Computed values

Task: estimate the BSE on r2SCAN result for C$_6$H$_2$F$_4$ (P2$_1$/c, No. 14).
Answer: linear dichroism in C K-edge XAS 12.90 Mb and BSE core-exciton binding energy of the first C K-edge peak 4.6 eV